Simulation summary

1. In₄Br₃F in Pmn2₁, #31: r2SCAN+rVV10 theoretical band gap 1.4 eV
2. Zn₂Hg₂S₃Se in R3m, #160: HSE06 hybrid DFT theoretical band gap 1.2 eV
3. C₄H₄ON₂S in P1̄, #2: HSE06 hybrid DFT theoretical band gap 4.0 eV
4. Fe3PtN in Pm-3m: r2SCAN meta-GGA theoretical band gap 0.0 eV
5. Cd₄CuSe₅ in I4̄, #82: r2SCAN meta-GGA theoretical band gap 0.0 eV
6. chalcopyrite AlAgTe₂, on the r2SCAN+rVV10 structure: G₀W₀@r2SCAN, plus r2SCAN's shift by spin-orbit coupling theoretical band gap 2.2 eV; vs experiment: band gap 2.27 eV (chalcopyrite, direct)
7. Cu₃PtBa₂Sb₄ in P4̄m2, #115: r2SCAN meta-GGA theoretical band gap 0.0 eV
8. LaNa₂SbSe₄ in P2/m, #10: r2SCAN0 theoretical band gap 2.4 eV
9. C₂₄H₁₈N₁₀O₁₀ in P1̄, #2: HSE06 hybrid DFT theoretical band gap 3.2 eV
10. SrBiBF₁₀ in P2₁/c, #14: r2SCAN meta-GGA theoretical band gap 3.5 eV
11. AgSr₂ in Pnnm, #58, at 4 GPa: LDA (VWN) theoretical band gap 0.0 eV
12. V₂NbWC₃ in Cm, #8: HSE06 hybrid DFT theoretical band gap 0.0 eV
13. Ti4Nb4Ir in I4/mmm: r2SCAN meta-GGA theoretical band gap 0.0 eV
14. ZnVO₅As in Pnma, #62: HSE06 hybrid DFT theoretical band gap 3.1 eV
15. CaSnP₂O₈ in C2/m, #12: HSE06 hybrid DFT theoretical band gap 5.5 eV
16. BiAgPt₄ in F4̄3m, #216: r2SCAN meta-GGA theoretical band gap 0.0 eV
17. ordered Mg₀.₂Zn₀.₈S in P3m1, #156: HSE06 hybrid DFT theoretical band gap 3.1 eV
18. (NH4)2SiF6 in Fm-3m: HSE06 hybrid DFT theoretical band gap 9.1 eV
19. Nb₃CuO₈ in P2₁/c, #14: HSEsol theoretical band gap 2.0 eV; vs experiment: band gap 1.3 eV (300 K)
20. C₆H₆CuN₂O₄ in C2/c, #15: HSE06 hybrid DFT theoretical band gap 4.1 eV
21. Ni2Si in Pnma: HSE06 hybrid DFT theoretical band gap 0.0 eV; vs experiment: band gap 0 eV (metallic, no gap)
22. Sr2ZnAs2 in Cmc21: HSE06 hybrid DFT theoretical band gap 1.2 eV
23. Cr₃Mg₂O₈ in P6₃mc, #186: HSE06 hybrid DFT theoretical band gap 2.1 eV
24. Ag₃RbCs₄F₁₂ in I4/mmm, #139: r2SCAN meta-GGA theoretical band gap 0.0 eV